Simulation summary

rev-vdW-DF2 run on monoclinic Ta4SiC (No. 10) finished: cell volume = 95.30 Å³, number of formula units Z = 1